a learned potential, which relaxed it where DFT didn't gives LaY2Pd [P4/mmm] a relaxed volume (MLIP only) of 27.66 Å³/atom, a formation energy (MLIP relaxation, no DFT) of -0.430 eV per atom and an energy above the convex hull after relaxation with a machine-learned potential alone of 49 meV/atom.
DFT (PBE) gives α-cadmium sulphate a ρ_calc of 4.42 g cm⁻³, an energy above the lowest-energy combination of other phases of 10 meV/atom and a cohesive energy of 4.05 eV per atom. In experiments on it, the density is 4.691 g/cm³ (orthorhombic).
r2SCAN+rVV10 predicts that Na2(NO3)(OH) [P1] has a ρ_calc of 2.09 g cm⁻³ and a cohesive energy of 3.78 eV per atom.
DFT (r2SCAN) predicts that ScTi2CuB4 [Pmm2] has a ρ_calc of 4.88 g cm⁻³, an energy above the lowest-energy combination of other phases of 121 meV/atom, a cohesive energy of 6.04 eV per atom and a density of states at the Fermi level of 0.43 per eV per atom.
DFT (r2SCAN) gives Sn12As2P7 [P-3m1] a ρ_calc of 5.98 g cm⁻³, a cohesive energy of 3.27 eV per atom and a density of states at the Fermi level of 0.30 per eV per atom.
HSE06 with spin-orbit coupling predicts that K2Sn2SbAs [Pmc21] has a HSE06+SOC band gap of 0.61 eV, a HSE06 spin-splitting energy ΔE at the VBM of 99 meV, a HSE06 share of the spin texture along one axis near the VBM of 61 % and a CBM spin splitting (HSE06) of 29 meV.
r2SCAN+rVV10 gives LiMoS2 [P-1] a static dielectric constant ε0 of 15.0.
r2SCAN, of the electrons alone, at long wavelengths predicts that Hf3GeO8 [I-42m] has an index of refraction (n) of 2.126 and a birefringence Δn of 0.078.